Simulation summary

With HSE12+SOC, we obtain for hexagonal Au<sub>2</sub>Sr<sub>2</sub>PAs [P-6m2, hexagonal] a volume of the conventional unit cell of 142.7 Å³ and a number of formula units Z of 1.
With optB88-vdW, we obtain for tetragonal Ir<sub>2</sub>Ti<sub>2</sub>Ba [I4/mmm, tetragonal] a volume of the conventional unit cell of 216.2 Å³ and a number of atoms in the cell of 10.
With MACE-MPA-0 (machine-learned potential), we obtain for orthorhombic Mn<sub>6</sub>CrV<sub>5</sub> [Immm, orthorhombic] a volume of the conventional unit cell of 284.4 Å³ and a number of atoms in the cell of 24.
With r2SCAN+rVV10, we obtain for cubic MnMg<sub>3</sub>Se<sub>4</sub> [P-43m, cubic] a volume of the conventional unit cell (8 atoms) of 206.2 Å³ and a volume per atom of 25.78 Å³.
Calculations on Sr2Zr2P3Cl3 [Amm2] with DFT (PBE) yield a volume of the conventional unit cell of 501.8 Å³, a number of formula units Z of 2 and a volume per atom of 25.09 Å³.
Calculations on tetragonal GeVCSn [P-4m2, tetragonal] with PET-OMat-S (machine-learned potential) yield a volume of the conventional unit cell of 148.6 Å³ and a number of atoms in the cell of 8.
Calculations on rhombohedral ordered Mg<sub>0.25</sub>Zn<sub>0.75</sub>S<sub>0.5</sub>Se<sub>0.5</sub> [R3m, rhombohedral] with MACE-MPA-0 (machine-learned potential) yield a volume of the conventional unit cell (hexagonal axes, 24 atoms) of 546.7 Å³.
With SevenNet-l3i5 (machine-learned potential), we obtain for BaZrN2O8 [P-3m1] a volume of the conventional unit cell (12 atoms) of 164.0 Å³.
Calculations on NaBaCoH6 [F-43m] with WC yield a volume of the conventional unit cell of 424.8 Å³ and a number of atoms in the cell of 36.
With HSE06 hybrid DFT, we obtain for monoclinic RhCo<sub>2</sub>Y<sub>2</sub>Ge [C2/m, monoclinic] a volume of the conventional unit cell of 194.0 Å³, a number of atoms in the cell of 12 and a volume per atom of 16.16 Å³.
With PET-OMat-S (machine-learned potential), we obtain for tetragonal AlCuNiMo [P4mm, tetragonal] a volume of the conventional unit cell (Z = 1) of 51.76 Å³.
With DFT (PBE), we obtain for cubic BN [F-43m, cubic] a volume of the conventional unit cell (8 atoms) of 47.75 Å³ and a volume per atom of 5.968 Å³.
With HSE06 hybrid DFT, we obtain for monoclinic ZnMg<sub>2</sub>Cd<sub>3</sub>Se<sub>5</sub>Te [Cm, monoclinic] a volume of the conventional unit cell (Z = 2) of 675.1 Å³.
With DFT (PBEsol), we obtain for cubic NbNaO<sub>3</sub> a volume of the conventional unit cell of 60.99 Å³, a number of atoms in the cell of 5 and a volume per atom of 12.20 Å³.
With r2SCAN meta-GGA, we obtain for cubic Sn<sub>18</sub>Zn<sub>4</sub>Ba<sub>4</sub>Ge [I-43m, cubic] a volume of the conventional unit cell of 1646 Å³ and a number of atoms in the cell of 54.
With vdW-DF2, we obtain for rhombohedral Al<sub>4</sub>BP<sub>5</sub> [R3m, rhombohedral] a volume of the conventional unit cell (hexagonal axes, Z = 3) of 594.8 Å³.
Calculations on orthorhombic Cu<sub>3</sub>Hg<sub>3</sub>AgPt [Pmmm, orthorhombic] with SevenNet-0 (machine-learned potential) yield a volume of the conventional unit cell of 135.9 Å³ and a number of atoms in the cell of 8.
Calculations on tetragonal SnNaSb [P4/nmm, tetragonal] with WC yield a volume of the conventional unit cell of 194.9 Å³, a number of atoms in the cell of 6 and a volume per atom of 32.48 Å³.
Calculations on CdHg2Se3 [P3m1] with Stillinger-Weber (force field) yield a volume of the conventional unit cell (Z = 1) of 168.0 Å³ and a volume per atom of 27.99 Å³.
Calculations on Al2SSe2 [Imm2] with PBEsol+D4 yield a volume of the conventional unit cell of 227.8 Å³ and a number of atoms in the cell of 10.
With BEEF-vdW, we obtain for orthorhombic Pd<sub>3</sub>ZrSc<sub>2</sub> [Immm, orthorhombic] a volume of the conventional unit cell (12 atoms) of 232.4 Å³.
Calculations on trigonal La<sub>3</sub>TeI<sub>7</sub> [P3m1, trigonal] with r2SCAN+rVV10 yield a volume of the conventional unit cell of 505.7 Å³ and a number of formula units Z of 1.
Calculations on PbCdSeTe [R3m] with DFT (PBE) yield a volume of the conventional unit cell (hexagonal axes, 12 atoms) of 351.1 Å³ and a volume per atom of 29.26 Å³.
Calculations on triclinic PtPd<sub>3</sub>Se<sub>4</sub>S<sub>4</sub> [P-1, triclinic] with DFT (PBE) (remark: doubtful: it relaxed to a cell whose proportions differ from the given one's by over 8%) yield a volume of the conventional unit cell of 282.0 Å³ and a number of atoms in the cell of 12.
Calculations on rhombohedral AgNi [R-3m, rhombohedral] with DFT (PBEsol) yield a volume of the conventional unit cell (hexagonal axes) of 81.29 Å³ and a number of formula units Z of 3.
With r2SCAN meta-GGA, we obtain for Na₄OBrI [I4mm, No. 107] a volume of the conventional unit cell of 321.3 Å³ and a number of atoms in the cell of 14.
Calculations on rhombohedral MgPTe<sub>3</sub> [R-3, rhombohedral] with r2SCAN meta-GGA yield a volume of the conventional unit cell (hexagonal axes, 30 atoms) of 945.3 Å³ and a volume per atom of 31.51 Å³.
Calculations on hexagonal ZnSe [P6<sub>3</sub>/mmc, hexagonal] with DFT (PBEsol) yield a volume of the conventional unit cell (4 atoms) of 73.83 Å³ and a volume per atom of 18.46 Å³.
With SevenNet-l3i5 (machine-learned potential), we obtain for tetragonal CuPt<sub>5</sub>P [P4/mmm, tetragonal] a volume of the conventional unit cell of 106.8 Å³, a number of atoms in the cell of 7 and a volume per atom of 15.26 Å³.
Calculations on tetragonal Co<sub>4</sub>ZrHf<sub>5</sub> [P4/mmm, tetragonal] with r2SCAN meta-GGA yield a volume of the conventional unit cell of 172.3 Å³, a number of formula units Z of 1 and a volume per atom of 17.23 Å³.
Calculations on cubic Ru<sub>7</sub>Al [Fm-3m, cubic] with r2SCAN meta-GGA yield a volume of the conventional unit cell of 436.5 Å³ and a number of formula units Z of 4.
With DFT (PBEsol), we obtain for ScGaO2Se [P4mm] a volume of the conventional unit cell of 74.50 Å³, a number of atoms in the cell of 5 and a volume per atom of 14.90 Å³.